Simulation summary

CaLiI3 [P21/m, no. 11] | r²SCAN+rVV10 | single-crystal elastic constant C11 17.4 GPa | single-crystal elastic constant C12 8.2 GPa | single-crystal elastic constant C13 7.7 GPa | single-crystal elastic constant C22 28.3 GPa | single-crystal elastic constant C23 9.7 GPa | single-crystal elastic constant C33 25.7 GPa
AuAgCu [P21/m, no. 11] | DFT (r2SCAN) | ħω_p (intraband, unscreened) 7.30 eV | minimum unscreened plasma energy over polarizations 6.59 eV | −ε_1/ε_2 at 633 nm 1.7 | solar absorptance at zero transmittance 23 % | light transmittance τ_v of a 10 nm layer 42 % | width of the hyperbolic region 0.00 eV
SbTeSe4 [P2/m] | optB88-vdW | calculated energy gap 0.00 eV
ZrMg2Sc3 [P4/mmm, no. 123] | DFT (r2SCAN) | DOS at E_F 0.82 per eV per atom
HfGaAuO3 [R-3, no. 148] | DFT (r2SCAN) | magnetic moment 0.00 Bohr magnetons per atom
L12 Pt3Cr | DFT (r2SCAN) | electronic DOS in a window of about ±0.2 eV centered on the Fermi energy 1.247 states/eV per atom | Fermi velocity averaged over the Fermi surface 3.106 10⁵ m/s | spin polarization around the Fermi energy 50.64 % | largest single-site spin moment (m_max) 3.183 μB; vs experiment: ordered moment = 2.22 μB (for Cr, 300 K, ordered alloy)
Ag2CdSiTe3Se [Cm] | r²SCAN+rVV10 | bulk modulus K 47 GPa
ZnMo4V5 [P4/mmm, no. 123] | DFT (r2SCAN) | Im ε_inter at ħω = 3 eV 22 | Im ε_inter at ħω = 5 eV 14
Ni3Ca [R-3m, no. 166] | r²SCAN with spin–orbit coupling | spin magnetization 0.21 T
Al7IrY2Ge4 [P-421m, no. 113] | DFT (r2SCAN) | intraband plasma frequency 1.66 eV | rms electron group velocity at E_F 3.59 ×10⁵ m/s | electrical resistivity times electron MFP 73.0 ×10⁻¹⁶ Ω m² | lowest plasma frequency ω_p 1.28 eV | largest principal plasma frequency 1.83 eV | resistivity × MFP along the best axis 61.9 ×10⁻¹⁶ Ω m²
TaCu2AgSe4 [P-42m, no. 111] | r²SCAN+rVV10 | valence-band hole effective mass within the ab plane 1.1 m₀ | m_h* (∥ c) 0.52 m₀
ZnNi2Fe [P4/mmm, no. 123] | DFT (r2SCAN) | volume scaling exponent of the magnetic moment 0.61 | K 176 GPa
GaRh4Mg2Si [P4/mmm, no. 123] | DFT (r2SCAN) | formation enthalpy -0.79 eV per atom
V2CsAsO8 [P-3, no. 147] | DFT (r2SCAN) | VB1–VB2 splitting 0.00 eV
C4H8ErNO8 [P21] | r²SCAN+rVV10 | number of 2p electrons per carbon atom in filled states 2.0 | normalized first moment of the occupied C 2p projected density of states about the VBM -5.69 eV | number of 2p electrons per oxygen atom in filled states 4.7 | normalized first moment of the occupied O 2p projected density of states about the VBM -2.86 eV
Sr3La2Co4FeO15 [P1] | hybrid DFT (HSE06) | calculated E_g (one spin channel) 2.24 eV